Simulation summary

Compound  Symmetry  Functional  Result
Li₂CsBr₃  Immm  r²SCAN+rVV10  dE_g/dP 158 meV/GPa; calculated slope of Eg versus the natural logarithm of volume -3.29 eV; calculated dE_g^dir/d ln V -3.29 eV; hydrostatic bulk modulus 20.8 GPa
LaZnSbO  P4/nmm  r²SCAN  dE_g/dP -11.8 meV/GPa; calculated slope of Eg versus the natural logarithm of volume 0.76 eV; calculated dE_g^dir/d ln V 0.76 eV; hydrostatic bulk modulus 64.0 GPa
C14H12O5S  P-1  r²SCAN+rVV10  dE_g/dP -119 meV/GPa; calculated slope of Eg versus the natural logarithm of volume 1.28 eV; calculated dE_g^dir/d ln V 1.25 eV; hydrostatic bulk modulus 10.7 GPa
Ba₄Sb₆O₁₉  I23  r²SCAN  dE_g/dP 46.2 meV/GPa; calculated slope of Eg versus the natural logarithm of volume -4.74 eV; calculated dE_g^dir/d ln V -4.74 eV; hydrostatic bulk modulus 103 GPa
Fe₂V₃SbP₆O₂₄  P1  r²SCAN+U  dE_g/dP 0.7 meV/GPa; calculated slope of Eg versus the natural logarithm of volume -0.10 eV; calculated dE_g^dir/d ln V -0.10 eV; normalized volume derivative of the magnetic moment, (V/M)(dM/dV) 0.07; hydrostatic bulk modulus 140 GPa
ordered Ba₀.₅Sr₀.₅V₂N₄  P-31m  r²SCAN  dE_g/dP 13.0 meV/GPa; calculated slope of Eg versus the natural logarithm of volume -1.20 eV; calculated dE_g^dir/d ln V -1.13 eV; hydrostatic bulk modulus 92.5 GPa
double perovskite Ti₂MnCaO₆  P4₂mc  r²SCAN+U  dE_g/dP -36.5 meV/GPa; calculated slope of Eg versus the natural logarithm of volume 6.73 eV; calculated dE_g^dir/d ln V 6.94 eV; normalized volume derivative of the magnetic moment, (V/M)(dM/dV) 0.08; hydrostatic bulk modulus 184 GPa
NbBiBa₂O₆  C2/m  r²SCAN  dE_g/dP -29.0 meV/GPa; calculated slope of Eg versus the natural logarithm of volume 3.88 eV; calculated dE_g^dir/d ln V 3.88 eV; hydrostatic bulk modulus 133 GPa